DFT results

Crystal  Symmetry  Method  Result
SrTl2S2  R-3m  r2SCAN+rVV10  volume of the unit cell (hexagonal axes) 435.2 Å³; number of formula units Z 3; volume per atom 29.01 Å³
Mg5S2Te3  I-4m2  DFT-PBEsol  volume of the unit cell 568.5 Å³; number of formula units Z 2
CsAu2F7  C2/c  PET-MAD-S 1.6 (machine-learned potential)  volume of the unit cell 747.3 Å³; number of atoms in the cell 40
Li5Fe3(PO4)4  P2_1/c  r2SCAN+U  volume of the unit cell (Z = 2) 578.5 Å³
TlPbGeO3F  P-6m2  PET-OMAD-S (machine-learned potential)  volume of the unit cell 136.5 Å³; number of atoms in the cell 7; volume per atom 19.50 Å³
CoIrPt4Al8  C2/m  MACE-MPA-0 (machine-learned potential)  volume of the unit cell 425.9 Å³; number of formula units Z 2; volume per atom 15.21 Å³
Na2ZnH4  Fddd  DFT-PBE  volume of the unit cell 734.7 Å³; number of atoms in the cell 56
AgBGeSe4  I-4  PBEsol+D3(BJ)  volume of the unit cell (Z = 2) 304.0 Å³; volume per atom 21.71 Å³
Zr6CoSn2  P-62m  DFT-r2SCAN  volume of the unit cell 192.8 Å³; number of formula units Z 1
KCu2TaSe4  Ama2  DFT-r2SCAN  volume of the unit cell (Z = 4) 840.6 Å³
Ta4Cu2Ni  Cmmm  DFT (LDA)  volume of the unit cell 201.4 Å³; number of atoms in the cell 14
Zr4C2NO  Cmmm  DFT-PBEsol  volume of the unit cell (16 atoms) 196.1 Å³; volume per atom 12.25 Å³
Y3H2  P63/mmc  r2SCAN+rVV10  volume of the unit cell (10 atoms) 204.9 Å³
Ga4Al3Sb4As3  R3m  DFT (LDA)  volume of the unit cell (hexagonal axes, Z = 3) 1070 Å³; volume per atom 25.49 Å³
Zr2GaC  R3m  DFT-PBEsol  volume of the unit cell (hexagonal axes) 199.3 Å³; number of formula units Z 3; volume per atom 16.61 Å³
Ta2RuAg  I4/mmm  PET-OMAD-S (machine-learned potential)  volume of the unit cell 127.9 Å³; number of atoms in the cell 8; volume per atom 15.99 Å³
MnP-type nickel monosilicide  -  DFT-PBEsol  volume of the unit cell 94.89 Å³; number of formula units Z 4
CaB2TiO6  R-3c  DFT-r2SCAN  volume of the unit cell (hexagonal axes, Z = 6) 631.8 Å³
BaAlO2I  C222_1  r2SCAN+rVV10  volume of the unit cell (Z = 4) 434.6 Å³
Rb4ZrTiSb4  I222  PET-OMat-S (machine-learned potential)  volume of the unit cell (20 atoms) 863.9 Å³
SrCu3O4  P4/mmm  MACE-MPA-0 (machine-learned potential)  volume of the unit cell (Z = 1) 110.7 Å³
Zr2InC MAX phase  -  SevenNet-l3i5 (machine-learned potential)  volume of the unit cell 149.3 Å³; number of formula units Z 2
ZrHfSi2O8  Cmmm  SevenNet-l3i5 (machine-learned potential)  volume of the unit cell (24 atoms) 251.9 Å³; volume per atom 10.50 Å³
W2Mo2RuRhCo10  Imm2  PET-OMat-S (machine-learned potential)  volume of the unit cell 385.0 Å³; number of atoms in the cell 32